Calculated properties

Within r2SCAN, In2Pt12ZrHf (I4/mmm) is found to have a density ρ of 18.23 g cm⁻³, an average nearest-neighbor distance of 2.816 angstrom, a unit-cell edge length a of 5.688 angstrom, a cell length c of 16.00 angstrom and an average Pt-site bond length (12 nearest neighbors) of 2.839 angstrom.
Within r2SCAN+rVV10, BiBaS2F (Aem2) is found to have a density ρ of 5.73 g cm⁻³, a formation energy ΔEcp relative to the most competing phases of 18 meV atom⁻¹ and an E_coh per atom of 4.37 eV atom⁻¹.
amorphous arsenic-antimony-selenium (7 at.% As, 9 at.% Sb and 84 at.% Se) was studied in r2SCAN+rVV10, where its density ρ equals 4.449 g cm⁻³, its Young's modulus equals 12.293 GPa and its mean bond distance equals 2.446 angstrom.
a-Ga25.7Al11.5Sn2.4O60.5 was studied in r2SCAN+rVV10 (remark: a learned potential made the glass), where its density ρ equals 4.876 g cm⁻³, its Young's modulus equals 120.414 GPa, its average cation CN equals 4.729, its mean bond distance equals 1.889 angstrom and its energy of formation ΔEf equals -2.333 eV atom⁻¹.